Simulation summary

MgPd<sub>2</sub>Sb<sub>2</sub> in Pmmn by DFT-r2SCAN -> reflectance (450 nm) 44 %, reflectance (550 nm) 50 %, reflectance (633 nm) 58 %, reflectance (650 nm) 61 %
NbNi<sub>5</sub> in F-43m by DFT-r2SCAN -> reflectance (450 nm) 61 %, reflectance (550 nm) 59 %, reflectance (633 nm) 63 %, reflectance (650 nm) 65 %